Computed values

Calculations on trigonal Al3PAsSb (P3m1, #156) with PBEsol (remark: doubtful) yield a static dielectric constant of 12.
Calculations on tetragonal TiGdNaO4 (P4/nmm, #129) with r²SCAN and HSE06 yield a static dielectric constant of 31.
With LDA, we obtain for orthorhombic RbCN (Pmmn, #59) a static dielectric constant of 4.
With r2SCAN, we obtain for monoclinic In2MgF4 (C2/c, #15) a static dielectric constant of 16.
With PBEsol, we obtain for monoclinic ScZnCuSe3 (Cm, #8) (remark: doubtful) a static dielectric constant of 12.
With r2SCAN, we obtain for tetragonal In2S2Se (I41md, #109) a static dielectric constant of 7.
Calculations on chalcopyrite AlAgS2 (under 1 GPa) with PBEsol yield a static dielectric constant of 8.
Calculations on Ga2BP3 (Cmc21) (+1.5% uniaxial strain along [010], other dimensions held) with PBEsol (remark: doubtful) yield a static dielectric constant of 12.
Calculations on M-NbGdO4 with PBEsol yield a static dielectric constant of 22.
Calculations on monoclinic Al4CoB2O10 (P21/c, #14) with r²SCAN+U and PBEsol+U yield a static dielectric constant of 9.
Calculations on Bi2In4S9 (P21/m) with r²SCAN and r²SCAN+rVV10 yield a static dielectric constant of 30.
With r²SCAN and HSE06, we obtain for trigonal RuMgAgF6 (P-31c, #163) a static dielectric constant of 5.